DFT-HSE06 gives In2SnGeO7 in Cm a ΔE_mix vs. C2/m In2Ge2O7 and C2/m In2Sn2O7 of -6.571 meV/atom.